First-principles data

Crystal, Space group, Functional, Result
Ti6TaNb2, "Ibam, #72", r2SCAN, mean Bader charge on titanium atoms 0.67 e; mean Bader charge on tantalum atoms -2.33 e; mean Bader charge on niobium atoms -0.85 e
Sr3Hf2ZrAs6, "C2/m, #12", r2SCAN, mean Bader charge on strontium atoms 1.39 e; mean Bader charge on hafnium atoms 1.89 e; mean Bader charge on zirconium atoms 1.85 e; mean Bader charge on arsenic atoms -1.64 e
Mo13Mn3, "Amm2, #38", r2SCAN, mean Bader charge on molybdenum atoms -0.04 e; mean Bader charge on manganese atoms 0.16 e
SrPdSn2Ge, I4mm, r2SCAN, mean Bader charge on strontium atoms 1.42 e; mean Bader charge on palladium atoms -0.92 e; mean Bader charge on tin atoms 0.03 e; mean Bader charge on germanium atoms -0.56 e
CsRu(SO4)2, C2/m, r2SCAN, mean Bader charge on cesium atoms 0.93 e; mean Bader charge on ruthenium atoms 1.73 e; mean Bader charge on sulfur atoms 4.06 e; mean Bader charge on oxygen atoms -1.35 e
Ba2PbAsP, P21/m, r2SCAN+rVV10, mean Bader charge on barium atoms 1.32 e; mean Bader charge on lead atoms 0.28 e; mean Bader charge on arsenic atoms -1.39 e; mean Bader charge on phosphorus atoms -1.54 e
La2Ga3Al5, "P-4m2, #115", r2SCAN, mean Bader charge on lanthanum atoms 1.36 e; mean Bader charge on gallium atoms -1.03 e; mean Bader charge on aluminum atoms 0.07 e
HgIn2ZrBr6, "R3, #146", r2SCAN+rVV10, mean Bader charge on mercury atoms 0.02 e; mean Bader charge on indium atoms 0.77 e; mean Bader charge on zirconium atoms 2.25 e; mean Bader charge on bromine atoms -0.63 e